Simulation summary

- Be5Si3 in P3m1: DFT-PBEsol cell volume 104.2 Å³, number of formula units Z 1
- TiAgAl2 in P4/mmm: PET-MAD-S 1.6 (machine-learned potential) conventional cell volume 64.57 Å³, number of formula units Z 1
- HfCoPdIn in P4_2/mmc: DFT-PBEsol unit cell volume 127.6 Å³, number of atoms in the cell 8, volume per atom 15.95 Å³
- Sr2SnO4 in Pbam: r2SCAN+D3(BJ)-ATM volume of the conventional unit cell 205.7 Å³, number of atoms in the cell 14
- MnGa2S4 in I-4: DFT (r2SCAN) unit cell volume 306.2 Å³, number of atoms in the cell 14
- K2NaAlAs2 in Ibam: CHGNet 0.3.0 (machine-learned potential) conventional cell volume 704.8 Å³, number of formula units Z 4, volume per atom 29.37 Å³
- ordered CuAl0.25Ga0.75Te2 in P1: PET-OMAD-S+D3(BJ) (machine-learned potential) unit cell volume 402.2 Å³, number of atoms in the cell 16, volume per atom 25.14 Å³
- K2ZnGeCl6 in R3: HISS unit cell volume (hexagonal axes, Z = 3) 1003 Å³, volume per atom 33.42 Å³
- Sm3ReC in Pmmm: DFT (r2SCAN) conventional cell volume (5 atoms) 125.1 Å³
- Sc6AgAuIn4 in I4/mmm: PET-MAD-S 1.6 (machine-learned potential) volume of the conventional unit cell (24 atoms) 515.2 Å³, volume per atom 21.47 Å³
- TiNbNi2Al4 in Pmm2: DFT-PBE unit-cell volume 117.4 Å³, number of formula units Z 1, volume per atom 14.67 Å³
- Y2Ga2Se in R-3m: DFT-PBEsol volume of the unit cell (hexagonal axes) 321.6 Å³, number of formula units Z 3, volume per atom 21.44 Å³
- Sc6Sb5Te in C2/m: r2SCAN+rVV10 unit cell volume 603.1 Å³, number of formula units Z 2, volume per atom 25.13 Å³
- CsPt9AgGeSb2 in Amm2: DFT (r2SCAN) unit cell volume (Z = 2) 568.4 Å³, volume per atom 20.30 Å³
- LaAcI4 in P2/m: r2SCAN+rVV10 unit cell volume 249.3 Å³, number of formula units Z 1
- CaAsO2Cl in P2_1/m: SevenNet-0 (machine-learned potential) unit cell volume (Z = 2) 186.0 Å³, volume per atom 18.60 Å³
- SeS2 in C2: DFT (LDA) unit cell volume (6 atoms) 128.9 Å³, volume per atom 21.49 Å³
- CoBe3 in Pm-3m: DFT (r2SCAN) conventional cell volume (4 atoms) 33.40 Å³
- Rh2NiSb in Pmmn: DFT (r2SCAN) conventional cell volume 115.5 Å³, number of formula units Z 2, volume per atom 14.44 Å³
- LaPd6In in P4/mmm: DFT (r2SCAN) unit-cell volume 138.5 Å³, number of atoms in the cell 8
- CsRb2Ag3Bi2 in R-3m: DFT-PBEsol unit cell volume (hexagonal axes, 24 atoms) 825.6 Å³
- ordered Sn0.25Ge0.25Si0.5O2 in Imm2: DFT-PBE volume of the unit cell 233.0 Å³, number of atoms in the cell 24, volume per atom 9.708 Å³
- InScSe3 in P63/mmc: DFT-PBE volume of the unit cell (10 atoms) 273.3 Å³
- Bi2VAsO8 in I-4: DFT-PBE cell volume (24 atoms) 315.6 Å³